Simulation summary

## (100) Zr2Co2Al surface (#71), film thickness 4.0 Å
PBEsol+DMFT results
coefficient of the T-linear term in the electronic heat capacity: 6.780 mJ/(mol K²)

## BaTaAg (Pmmn)
PET-MAD, harmonic, on a structure that the potential relaxed and DFT didn't results
ω_upper/ω_lower of the lowest phonon gap (MLIP, 1 if none): 1
ZPE (MLIP): 16.0 meV/atom
vibrational contribution to the entropy at T = 298 K (ML potential): 146.4 J/(mol K)

## SrAuP (#194)
r2SCAN meta-GGA results
energy above the convex hull: 0.0 meV/atom
E_coh: 3.92 eV/atom
electronic density of states at the Fermi level N(EF): 0.04 per eV per atom
bare linear specific-heat coefficient γb: 0.30 mJ/(mol K²)
mass density: 7.55 g cm⁻³
heat of formation with spin-orbit effects included: -1.061 eV/atom

## La3Mo2WN6 (#12)
PBEsol+DMFT results
coefficient of the T-linear term in the electronic heat capacity: 11.14 mJ/(mol K²)